Hg1 Mg1 S3 Zn1 (#44) by DFT-HSE06 -> unit cell volume 273.0 Å³, number of atoms in the cell 12, volume per atom 22.75 Å³
As2 Ga6 P1 Sb3 (#156) by PET-OMat-S (machine-learned potential) -> unit cell volume 316.2 Å³, number of atoms in the cell 12
Li1 Na1 Nb2 O4 (#164) by DFT-PBE -> unit cell volume (8 atoms) 83.49 Å³, volume per atom 10.44 Å³
Ga1 In2 Sb3 (#156) by PET-OMat-S (machine-learned potential) -> unit cell volume 206.5 Å³, number of atoms in the cell 6
Ac49Ru (R-3m) by DFT-PBEsol -> unit cell volume (hexagonal axes, Z = 3) 6176 Å³
IrPt3Al4 (Pm) by DFT-PBE -> unit cell volume (8 atoms) 123.3 Å³, volume per atom 15.41 Å³
Cu4 Mg3 Mo1 O8 (#166) by DFT-HSE06 -> unit cell volume (hexagonal axes) 559.7 Å³, number of formula units Z 3, volume per atom 11.66 Å³
Mg4RuAg3 (P4/mmm) by DFT-PBEsol -> unit cell volume 135.3 Å³, number of atoms in the cell 8, volume per atom 16.91 Å³